Simulation summary

When tetragonal Mg4SiGe [P4/mmm] is calculated with PET-OMat-S (machine-learned potential), the cell volume V is 130.2 Å³ and the number of formula units Z is 1.

We ran r2SCAN+U on triclinic BaPuO4(OH)·H2O [P-1] and found that its cell volume V is 284.9 Å³, its number of formula units Z is 2 and its volume per atom is 12.95 Å³.

When monoclinic Ga2In2N3As [Pm] is calculated with HSE12s, the cell volume V (8 atoms) is 125.3 Å³.

When β-ZnNi [Pm-3m] is calculated with GGA-PBE, the cell volume V is 24.16 Å³ and the number of atoms in the cell is 2.

When rhombohedral Re12Tl3Rb6Cs3Te29Se [R3] is calculated with r2SCAN+rVV10, the cell volume V (hexagonal axes, Z = 3) is 5826 Å³.

We ran GGA-PBE on L12 FeNi3 [Pm-3m] and found that its cell volume V (4 atoms) is 44.41 Å³.

We ran r2SCAN+rVV10 on LuAl2N3 [Imm2] and found that its cell volume V (12 atoms) is 146.0 Å³.

We ran DFT-LDA on cubic CoPtSi [F-43m] and found that its cell volume V (Z = 4) is 158.9 Å³.

When trigonal CuNiAs2 [P-3m1] is calculated with PET-OMat-S (machine-learned potential), the cell volume V (4 atoms) is 61.53 Å³.

When tetragonal AlGdCaO4 [I4mm] is calculated with r²SCAN, the cell volume V is 159.0 Å³ and the number of formula units Z is 2.

We ran optB86b-vdW on SrCaPb [Pnma] and found that its cell volume V is 418.3 Å³ and its number of formula units Z is 4.

When tetragonal Cs2Ge2Cl3Br3 [P-4m2] is calculated with GGA-PBEsol, the cell volume V is 305.8 Å³, the number of formula units Z is 1 and the volume per atom is 30.58 Å³.

When orthorhombic CuSi2 [Pmma] is calculated with r²SCAN, the cell volume V (Z = 26) is 1294 Å³ and the volume per atom is 16.59 Å³.

We ran HSE on Ta2Ti3VC3 [P3m1] and found that its cell volume V (9 atoms) is 115.5 Å³ and its volume per atom is 12.83 Å³.

We ran PET-OMat-S (machine-learned potential) on tetragonal Ga2Ir2Gd [I4/mmm] and found that its cell volume V (10 atoms) is 183.4 Å³.

We ran GGA-PBEsol on Lu2Sc2Cu4O4SeS3 [I4mm] and found that its cell volume V is 448.8 Å³ and its number of atoms in the cell is 32.

We ran BEEF-vdW on tetragonal In2ZnTe4 [I-4] and found that its cell volume V is 503.0 Å³, its number of formula units Z is 2 and its volume per atom is 35.93 Å³.

When rhombohedral NbRb3SeTe3 [R3m] is calculated with GGA-PBEsol, the cell volume V (hexagonal axes, 24 atoms) is 959.0 Å³ and the volume per atom is 39.96 Å³.

We ran r2SCAN+U on monoclinic VFe2O4 [C2/m] and found that its cell volume V is 301.0 Å³ and its number of atoms in the cell is 28.

When tetragonal CdMgTe2 [P4/mmm] is calculated with GGA-PBEsol, the cell volume V is 106.1 Å³ and the number of formula units Z is 1.

We ran MACE-MPA-0 (machine-learned potential) on B2 ZnY [Pm-3m] and found that its cell volume V is 45.73 Å³ and its number of atoms in the cell is 2.

We ran r²SCAN on tetragonal TiGd3O [P-4m2] (remark: doubtful) and found that its cell volume V is 113.9 Å³, its number of atoms in the cell is 5 and its volume per atom is 22.78 Å³.

When tetragonal Ni12MnHf3 [P4/mmm] is calculated with r²SCAN, the cell volume V is 196.3 Å³, the number of atoms in the cell is 16 and the volume per atom is 12.27 Å³.

When trigonal Ge2InSbTe5 [P3m1] is calculated with rev-vdW-DF2, the cell volume V is 267.9 Å³ and the number of formula units Z is 1.

We ran r²SCAN on Co2SiO4 [Fd-3m] and found that its cell volume V is 538.2 Å³, its number of atoms in the cell is 56 and its volume per atom is 9.610 Å³.

We ran r²SCAN on LiBaCoH6 [P312] and found that its cell volume V is 100.7 Å³, its number of atoms in the cell is 9 and its volume per atom is 11.19 Å³.

When rhombohedral Zn2BeCdS4 [R3m] is calculated with r²SCAN, the cell volume V (hexagonal axes) is 470.2 Å³ and the number of atoms in the cell is 24.

When cubic MgY6Te8 [Fm-3m] is calculated with r2SCAN+rVV10, the cell volume V is 1829 Å³, the number of atoms in the cell is 60 and the volume per atom is 30.49 Å³.

We ran r2SCAN+rVV10 on CdI2-type VI2 and found that its cell volume V is 95.79 Å³ and its number of atoms in the cell is 3.

When ScMoO2 [P-1] is calculated with r²SCAN, the cell volume V is 984.0 Å³, the number of formula units Z is 20 and the volume per atom is 12.30 Å³.

We ran MACE-MPA-0+D3(BJ) (machine-learned potential) on LiNO3 [R-3c] and found that its cell volume V (hexagonal axes) is 298.7 Å³ and its number of atoms in the cell is 30.

When rhombohedral NdRbS2 [R-3m] is calculated with PET-OMat-S (machine-learned potential), the cell volume V (hexagonal axes) is 358.0 Å³ and the number of formula units Z is 3.